DFT results

r2SCAN+rVV10 with HSE06 band edges gives the point defect O$_{\mathrm{Cl}}$ in Be$_2$Te$_7$Cl$_6$ (Pnnm) (site multiplicity 8, Wyckoff letter h, frac. coords 0.14 0.15 0.15) a (0/−) thermodynamic transition level above the valence band edge of 0.69 eV and a (0/−) thermodynamic transition level below the conduction band edge of 1.11 eV. r2SCAN+rVV10 with HSE06 band edges gives the point defect O$_{\mathrm{S}}$ in Nb$_2$PS$_{10}$ (P2$_1$2$_1$2) (multiplicity 4, Wyckoff letter c, fractional position 0.19, 0.72, 0.07) a (0/2−) thermodynamic transition level above the valence band edge of 1.28 eV and a (0/2−) thermodynamic transition level below the conduction band edge of 1.07 eV. r2SCAN with HSE06 band edges predicts that the point defect N$_{\mathrm{S}}$ in Ba$_2$LaAg$_5$S$_6$ (barium lanthanum silver sulfide) (C2/m) (crystallographic site 4i, (x, y, z) = (0.13, 0, 0.45)) (remark: further charges may be stable) has a (+/−) thermodynamic transition level above the valence band edge of 0.38 eV and a (+/−) thermodynamic transition level below the conduction band edge of 1.87 eV. r2SCAN with HSE06 band edges gives the point defect Mg$_{\mathrm{Al}}$ in Cu$_3$GaAl$_2$Se$_6$ (copper gallium aluminum selenide) (C2) (at (0, 0.75, 0.5) on the 2b Wyckoff position) a (0/−) thermodynamic transition level above the valence band edge of 0.08 eV and a (0/−) thermodynamic transition level below the conduction band edge of 1.83 eV.